DFT results

r2SCAN with spin-orbit coupling run on RbLaMg7As6 in R3, no. 146 finished: spin splitting at the bottom of the conduction band with the r2SCAN meta-GGA = 0.000 meV, Rashba parameter at the conduction band minimum (r2SCAN) = 0.01 eV Å, valley splitting Δv of the valence band edge at the r²SCAN level = 0.000 meV
r2SCAN with spin-orbit coupling run on HfO2 in Pca21 finished: spin splitting at the bottom of the conduction band with the r2SCAN meta-GGA = 89 meV, r²SCAN VB-edge uniaxial spin fraction = 93 %, r²SCAN spin-splitting energy ΔE at the VBM = 1 meV, valence-band-edge Rashba constant calculated with r²SCAN = 0.08 eV Å, valley splitting Δv of the valence band edge at the r²SCAN level = 0.000 meV
r2SCAN with spin-orbit coupling run on Na4HgP2 in R-3m, no. 166 finished: spin splitting at the bottom of the conduction band with the r2SCAN meta-GGA = 0.000 meV, r²SCAN spin-splitting energy ΔE at the VBM = 0.000 meV, linear spin-splitting coefficient at the conduction band minimum (r2SCAN) = 0.00 eV Å, linear spin-splitting coefficient at the valence band maximum (r2SCAN) = 0.00 eV Å, valley splitting Δv of the valence band edge at the r²SCAN level = 0.000 meV
r2SCAN with spin-orbit coupling run on TlBr2F in C2/m, no. 12 finished: spin splitting at the bottom of the conduction band with the r2SCAN meta-GGA = 0.000 meV, r²SCAN spin-splitting energy ΔE at the VBM = 0.000 meV, Rashba parameter at the conduction band minimum (r2SCAN) = 0.00 eV Å, valence-band-edge Rashba constant calculated with r²SCAN = 0.00 eV Å, valley splitting Δv of the valence band edge at the r²SCAN level = 0.000 meV
r2SCAN with spin-orbit coupling run on WMo2Te6 in R3m, no. 160 finished: spin splitting at the bottom of the conduction band with the r2SCAN meta-GGA = 42 meV